We ran r2SCAN on Hf3Ni4Bi2Sb2 (I-42m) and found that its electron density of states mass is 1.8 m_e, its effective density of conduction states at 300 K is 6.3e+19 per cm³, its distance to the next conduction band is 0.00 eV, its hole mass is 0.89 m_e, its hole density of states mass is 2.1 m_e and its effective density of valence states at 300 K is 7.4e+19 per cm³.

We ran r2SCAN on cubic calcium titanium fluoride (CaTiF₆) (Fm3̄m) and found that its electron density of states mass is 24 m_e, its effective density of conduction states at 300 K is 3e+21 per cm³, its distance to the next conduction band is 0.00 eV, its hole mass is 5.9 m_e, its hole density of states mass is 22 m_e and its effective density of valence states at 300 K is 2.5e+21 per cm³.

When monoclinic GeRhTe (P2₁/c) is calculated with r2SCAN, the electron density of states mass is 0.72 m_e, the effective density of conduction states at 300 K is 1.5e+19 per cm³, the distance to the next conduction band is 0.00 eV, the hole mass is 0.36 m_e, the hole density of states mass is 0.77 m_e and the effective density of valence states at 300 K is 1.7e+19 per cm³.

We ran r2SCAN on orthorhombic cobalt gallium selenide (CoGaSe₃) (Pnma) and found that its electron density of states mass is 2.4 m_e, its effective density of conduction states at 300 K is 9.3e+19 per cm³, its distance to the next conduction band is 0.00 eV, its hole mass is 2.8 m_e, its hole density of states mass is 6.3 m_e and its effective density of valence states at 300 K is 4e+20 per cm³.

We ran r2SCAN on orthorhombic lithium calcium indium germanide (LiCa₂InGe₂) (Pnma) and found that its electron density of states mass is 0.85 m_e, its effective density of conduction states at 300 K is 2e+19 per cm³, its distance to the next conduction band is 0.00 eV, its hole mass is 0.20 m_e, its hole density of states mass is 0.26 m_e and its effective density of valence states at 300 K is 3.3e+18 per cm³.

When monoclinic thallium zinc indium sulfide (TlZnInS₃) (P2₁/m) is calculated with r2SCAN+rVV10, the electron density of states mass is 0.99 m_e, the effective density of conduction states at 300 K is 2.5e+19 per cm³, the distance to the next conduction band is 0.00 eV, the hole mass is 0.82 m_e, the hole density of states mass is 2.7 m_e and the effective density of valence states at 300 K is 1.1e+20 per cm³.

We ran r2SCAN+rVV10 on cubic silver indium zirconium telluride (Ag₃InZrTe₄) (P4̄3m) and found that its electron density of states mass is 1.7 m_e, its effective density of conduction states at 300 K is 5.5e+19 per cm³, its distance to the next conduction band is 0.40 eV, its hole mass is 4.0 m_e, its hole density of states mass is 12 m_e and its effective density of valence states at 300 K is 1e+21 per cm³.

We ran r2SCAN+U on trigonal magnesium manganese niobium oxide (MgMn₆Nb₄O₁₈) (P3) and found that its electron density of states mass is 8.6 m_e, its effective density of conduction states at 300 K is 6.4e+20 per cm³, its distance to the next conduction band of its spin is 0.04 eV, its distance to the conduction bottom of the other spin is 1.23 eV, its hole mass is 9.9 m_e and its hole density of states mass is 7.3 m_e.

When FrBiO2 (C2/c) is calculated with r2SCAN+rVV10, the electron density of states mass is 2.6 m_e, the effective density of conduction states at 300 K is 1e+20 per cm³, the distance to the next conduction band is 0.67 eV, the hole mass is 3.2 m_e, the hole density of states mass is 5.2 m_e and the effective density of valence states at 300 K is 3e+20 per cm³.

We ran r2SCAN on (NH4)2NaGaF6 (Fm-3m) and found that its electron density of states mass is 0.55 m_e, its effective density of conduction states at 300 K is 1e+19 per cm³, its distance to the next conduction band is 3.68 eV, its hole mass is 7.7 m_e, its hole density of states mass is 23 m_e and its effective density of valence states at 300 K is 2.7e+21 per cm³.

We ran r2SCAN+rVV10 on monoclinic ClFHRb₃ (P2₁/m) and found that its electron density of states mass is 0.62 m_e, its effective density of conduction states at 300 K is 1.2e+19 per cm³, its distance to the next conduction band is 0.83 eV, its hole mass is 7.3 m_e, its hole density of states mass is 13 m_e and its effective density of valence states at 300 K is 1.2e+21 per cm³.

When orthorhombic Au₂Se₄SiSr (I222) is calculated with r2SCAN+rVV10, the electron density of states mass is 0.26 m_e, the effective density of conduction states at 300 K is 3.4e+18 per cm³, the distance to the next conduction band is 1.65 eV, the hole mass is 0.46 m_e, the hole density of states mass is 0.63 m_e and the effective density of valence states at 300 K is 1.3e+19 per cm³.

When triclinic C₃₂H₂₆O₆ (P1̄) is calculated with r2SCAN+rVV10, the electron density of states mass is 2.7 m_e, the effective density of conduction states at 300 K is 1.1e+20 per cm³, the distance to the next conduction band is 0.21 eV, the hole mass is 5.0 m_e, the hole density of states mass is 5.8 m_e and the effective density of valence states at 300 K is 3.5e+20 per cm³.

We ran r2SCAN+rVV10 on RbBi (P21/c) and found that its electron density of states mass is 1.1 m_e, its effective density of conduction states at 300 K is 2.9e+19 per cm³, its distance to the next conduction band is 0.02 eV, its hole mass is 1.6 m_e, its hole density of states mass is 2.6 m_e and its effective density of valence states at 300 K is 1e+20 per cm³.

We ran r2SCAN on orthorhombic bismuth copper oxide (BiCuO₂) (Immm) and found that its electron density of states mass is 0.63 m_e, its effective density of conduction states at 300 K is 1.3e+19 per cm³, its distance to the next conduction band is 1.77 eV, its hole mass is 1.5 m_e, its hole density of states mass is 3.4 m_e and its effective density of valence states at 300 K is 1.6e+20 per cm³.

When rhombohedral lanthanum platinum oxide (La₆PtO₁₂) (R3̄) is calculated with r2SCAN, the electron density of states mass is 3.2 m_e, the effective density of conduction states at 300 K is 1.4e+20 per cm³, the distance to the next conduction band of its spin is 0.02 eV, the distance to the conduction bottom of the other spin is 2.62 eV, the hole mass is 17 m_e and the hole density of states mass is 9.6 m_e.